Computed values

HgCdTe₂(001) [P4̄m2] [zincblende (100)]/SrSe(100) [Fm3̄m] stack | r²SCAN+rVV10 with HSE06 band edges | valence band offset of HgCdTe₂ with respect to SrSe 0.70 eV | conduction band offset of HgCdTe₂ with respect to SrSe -1.81 eV
Te(101̄0) [P3₁21]/BaSe₃(001) [P4̄2₁m] stack, coincidence cell 2 | r²SCAN+rVV10 with HSE06 band edges | valence band offset of Te with respect to BaSe₃ 1.46 eV | conduction band offset of Te with respect to BaSe₃ 0.0135 eV
CuI(100) [F4̄3m]/CuAlTe₂(001) [I4̄2d] stack, coincidence cell 3 | r²SCAN+rVV10 (remark: not checked against measurements) | valence band offset of CuI with respect to CuAlTe₂ 0.27 eV | conduction band offset of CuI with respect to CuAlTe₂ 0.24 eV
BaCu₂O₂(100) [I4₁/amd]/Ta₃N₅(110) [Cmcm] stack | r²SCAN+rVV10 with HSE06 band edges | valence band offset of BaCu₂O₂ with respect to Ta₃N₅ -0.228 eV | conduction band offset of BaCu₂O₂ with respect to Ta₃N₅ 0.121 eV
CuAlO₂(101̄0) [P6₃/mmc]/TiO₂(100) [P4₂/mnm] stack | r²SCAN+rVV10 with HSE06 band edges | valence band offset of CuAlO₂ with respect to TiO₂ 1.46 eV | conduction band offset of CuAlO₂ with respect to TiO₂ 1.58 eV
Cu₂CdGeSe₄(001) [I4̄2m]/AlInP₂(001) [P4̄m2] [zincblende (100)] stack | r²SCAN+rVV10 with HSE06 band edges | valence band offset of Cu₂CdGeSe₄ with respect to AlInP₂ -0.46 eV | conduction band offset of Cu₂CdGeSe₄ with respect to AlInP₂ -1.82 eV
I-42d AgAlTe2(101) on R-3m GeSb2Te4(0001) | r²SCAN+rVV10 with HSE06 band edges | valence band offset of AgAlTe₂ with respect to GeSb₂Te₄ -0.51 eV
CdF₂(110) [Fm3̄m]/CdP₂(100) [Pna2₁] stack | r²SCAN+rVV10 with HSE06 band edges | valence band offset of CdF₂ with respect to CdP₂ -4.09 eV | conduction band offset of CdF₂ with respect to CdP₂ -0.98 eV
Mg₂NF(001) [I4₁/amd]/RuP₂(101) [Pnnm] stack | r²SCAN+rVV10 with HSE06 band edges | valence band offset of Mg₂NF with respect to RuP₂ -2.06 eV | conduction band offset of Mg₂NF with respect to RuP₂ 0.56 eV
BN(100) [F4̄3m]/LaSeF(101̄0) [P6₃/mmc] stack | r²SCAN+rVV10 with HSE06 band edges | valence band offset of BN with respect to LaSeF -2.34 eV | conduction band offset of BN with respect to LaSeF 1.01 eV
GdScO₃(001) [Pnma]/CaHBr(001) [P4/nmm] stack | r²SCAN+rVV10 with HSE06 band edges (remark: 4f levels left out) | valence band offset of GdScO₃ with respect to CaHBr 0.62 eV | conduction band offset of GdScO₃ with respect to CaHBr 1.75 eV
BP(110) [F4̄3m]/ZnSnO₃(112̄0) [R3c] stack | r²SCAN+rVV10 with HSE06 band edges | valence band offset of BP with respect to ZnSnO₃ 2.73 eV | conduction band offset of BP with respect to ZnSnO₃ 1.54 eV
BaWO₄(101) [I4₁/a]/TiO₂(101) [I4₁/amd] stack | r²SCAN+rVV10 with HSE06 band edges | valence band offset of BaWO₄ with respect to TiO₂ -0.74 eV | conduction band offset of BaWO₄ with respect to TiO₂ 1.88 eV
P2/c ZnWO4(010) on Ibam Ba2ZnAs2(010) | r²SCAN+rVV10 with HSE06 band edges | valence band offset of ZnWO₄ with respect to Ba₂ZnAs₂ -3.27 eV | conduction band offset of ZnWO₄ with respect to Ba₂ZnAs₂ -0.04 eV
Ca₃WO₆(001) [P2₁/c]/MgBe₂N₂(101̄1) [P3̄m1] stack | r²SCAN+rVV10 with HSE06 band edges | valence band offset of Ca₃WO₆ with respect to MgBe₂N₂ -2.04 eV | conduction band offset of Ca₃WO₆ with respect to MgBe₂N₂ -2.85 eV
AlN(112̄0) [P6₃mc]/La₂O₃(011̄1) [P3̄m1] stack | r²SCAN+rVV10 with HSE06 band edges | valence band offset of AlN with respect to La₂O₃ 1.06 eV | conduction band offset of AlN with respect to La₂O₃ 1.43 eV
R-3m B6O(10-11) on C2/c Li3TaO4(010) | r²SCAN+rVV10 with HSE06 band edges | valence band offset of B₆O with respect to Li₃TaO₄ 2.69 eV | conduction band offset of B₆O with respect to Li₃TaO₄ -0.67 eV
P-3m1 TiS2(0001) on Fm-3m Rb2TeCl6(111) | r²SCAN+rVV10 with HSE06 band edges | valence band offset of TiS₂ with respect to Rb₂TeCl₆ 0.342 eV | conduction band offset of TiS₂ with respect to Rb₂TeCl₆ -2.12 eV
I-42d ZnSnAs2(100) on F-43m GaAs(100), fit 2 | DFT-HSE06 (remark: not checked against measurements) | valence band offset of ZnSnAs₂ with respect to GaAs 0.11 eV | conduction band offset of ZnSnAs₂ with respect to GaAs -0.56 eV
CdSnP₂(110) [I4̄2d]/BeTe(110) [F4̄3m] stack | r²SCAN+rVV10 with HSE06 band edges (remark: not checked against measurements) | valence band offset of CdSnP₂ with respect to BeTe -0.09 eV | conduction band offset of CdSnP₂ with respect to BeTe -1.27 eV
ZrO₂(100) [P4₂/nmc]/Gd₃GaO₆(110) [Cmc2₁] stack | r²SCAN+rVV10 with HSE06 band edges (remark: 4f levels left out) | valence band offset of ZrO₂ with respect to Gd₃GaO₆ -0.397 eV | conduction band offset of ZrO₂ with respect to Gd₃GaO₆ -0.0307 eV
ScAlN₂(110) [Pmc2₁] [wurtzite (10-10)]/PbTiO₃(110) [Pm3̄m] stack | r²SCAN+rVV10 with HSE06 band edges | valence band offset of ScAlN₂ with respect to PbTiO₃ 0.82 eV | conduction band offset of ScAlN₂ with respect to PbTiO₃ 2.32 eV
Ba₃MgNb₂O₉(0001) [P3̄m1]/MgAl₂C₂(0001) [P3̄m1] stack | r²SCAN+rVV10 with HSE06 band edges | valence band offset of Ba₃MgNb₂O₉ with respect to MgAl₂C₂ -3.63 eV | conduction band offset of Ba₃MgNb₂O₉ with respect to MgAl₂C₂ -1.90 eV
LiBr(100) [Fm3̄m]/MgSe(100) [Fm3̄m] stack | r²SCAN+rVV10 with HSE06 band edges | valence band offset of LiBr with respect to MgSe -2.16 eV | conduction band offset of LiBr with respect to MgSe 1.44 eV